First-principles data

formula, symmetry, case, theory, result
silver ruthenium oxide (AgRuO4), #2, -, r2SCAN, hull distance 49 meV atom⁻¹; E_coh per atom 4.05 eV per atom; D_calc 6.00 g cm⁻³
Ga3AlN3As, #6, +2.4% biaxial strain in the (001) plane, r2SCAN, density of states N(E) averaged over approximately EF ± 0.2 eV 0.029 states/eV per atom; E(ε) − E(0) 13.52 meV atom⁻¹; ⟨σ∥⟩ (tension positive) 6.516 GPa
gallium aluminum antimonide (GaAl3Sb4), #215, "Sb self-interstitial (Sb_{i}), in the growth that favours it most", r2SCAN+rVV10 with HSE06 band edges, formation energy with the Fermi level at midgap 3.18 eV
intermetallic Ni3Cu3Ga2, #47, -, r2SCAN, rigidity modulus 74.9 GPa; Young's modulus 197 GPa; Poisson ratio (ν) 0.32; D_calc 9.13 g cm⁻³; K 179 GPa; universal elastic anisotropy (AU) 0.90